DFT results

low-temperature monoclinic BaBiO3 [P21/c] by HSE06 + SOC -> intrinsic conductivity normalised by the scattering time τ along the axis of highest σ at 600 K 0.043 ×10¹⁸ per Ω m s, intrinsic conductivity normalised by the scattering time τ along the axis of highest σ at 900 K 0.50 ×10¹⁸ per Ω m s, undoped electrical conductivity over relaxation time along the second principal axis at 600 K 0.031 ×10¹⁸ per Ω m s, undoped electrical conductivity over relaxation time along the second principal axis at 900 K 0.39 ×10¹⁸ per Ω m s, electrical conductivity divided by relaxation time (undoped, third-best conducting axis, 600 K) 0.026 ×10¹⁸ per Ω m s, electrical conductivity divided by relaxation time (undoped, third-best conducting axis, 900 K) 0.34 ×10¹⁸ per Ω m s